Simulation summary

* antifluorite Na$_{2}$Te, (331) facet, top layer Na, then Te, from the bulk band edges: HSE06 hybrid DFT surface electron affinity (EA) 2.11 eV
* stannite-type Cu$_{2}$ZnSiTe$_{4}$, substitutional Li impurity at the Zn site (Li$_{Zn}$), in the growth environment that most promotes this defect: r²SCAN+rVV10 with HSE06 band edges defect formation energy E^f for a mid-gap Fermi level -0.05 eV
* Sc$_{2}$Ni$_{3}$Ge (P6$_{3}$/mmc, #194): r2SCAN meta-GGA unsigned quadrupole coupling constant (QCC) of Ni 6.47 MHz, position of the highest-frequency peak in the nickel NQR spectrum 3.58 MHz, electric field gradient V$_{zz}$ at Ge -1.03 ×10²¹ V/m², EFG asymmetry parameter η at the Ge site 0.00, unsigned quadrupole coupling constant (QCC) of Ge 4.90 MHz, position of the highest-frequency peak in the germanium NQR spectrum 0.817 MHz
* MnCuFeGe$_{3}$ (Imma, #74): GGA-PBEsol heat of formation -0.08 eV per atom
* BiNiTaO$_{6}$ (P4$_{2}$nm, #102): r²SCAN+U E above hull 60 meV/atom, ρ$_{calc}$ 8.39 g/cm³, formation energy E$_{f}$ calculated with spin–orbit coupling (SOC) -1.846 eV per atom
* TlP$_{5}$ (Pmc2$_{1}$, #26): r²SCAN + SOC (remark: The undoped crystal's own electrons and holes change the coefficient by 10 μV/K or more up to 10¹⁸ per cm³ at 900 K, and the second set's often at heavier doping and lower temperature too. Those values hang on the gap, and on giving electrons and holes the same relaxation time. r2SCAN usually makes a gap too narrow. HSE06 gives these bands a gap of 1.67 eV) undoped electrical conductivity over relaxation time at 900 K 0.0027 ×10¹⁸ per Ω m s
* Ba2CaPd3O6 (Fmmm), N on O's site, site 16m at 0 0.12 0.19: r²SCAN with HSE06 band edges N$_{unpaired}$ (q = 0) 1, N$_{unpaired}$ (q = -1) 0.00
* SrCa$_{2}$Mg$_{2}$ (P4/mbm, #127): r2SCAN meta-GGA average Bader volume of Sr 30.0 Å^3, average Bader volume of Ca 20.9 Å^3, average Bader volume of Mg 57.0 Å^3
* Sr$_{2}$Au$_{3}$Bi (Fmmm, #69): r²SCAN+rVV10 net magnetization 0.00 μ_B/atom
* interfacial Al_Si in the graded model of SiO$_{2}$ on Si(001), areal density 1.69 × 10¹⁴ cm⁻²: HSE06 hybrid DFT (remark: an idealized interface; this method failed its lab check) segregation energy from bulk Si -0.88 eV
* CuFeV$_{4}$O$_{12}$ (C2, #5): r²SCAN+U valence-band separation E$_{v1}$ − E$_{v2}$ within the VBM spin channel 0.00 eV
* MnTiTaO$_{6}$ (P4$_{2}$nm, #102): r²SCAN+U (remark: has imaginary modes; without LO-TO splitting) maximum zone-center phonon frequency (no LO-TO splitting) 816 cm-1
* YAcPuO6 (P-31c): HSE06 hybrid DFT calculated band gap 2.60 eV
* Re$_{3}$Si$_{4}$ (I4/mmm, #139), 8 GPa: HISS+SOC calculated band gap 0.00 eV
* B$_{43}$H$_{27}$N$_{30}$ glass (density 2.879 g/cm³): r²SCAN+rVV10 (remark: a learned potential made the glass) tensile modulus 493 GPa, ⟨CN⟩ 4.21, average bond distance 1.571 Å, formation energy per atom -0.377 eV per atom, scalar pressure 34 GPa
* Mg$_{2}$Pb$_{2}$Zn$_{3}$S$_{7}$ (Cm, #8): AM05 (remark: doubtful: it includes the strain energy of another functional's geometry) heat of formation -0.75 eV per atom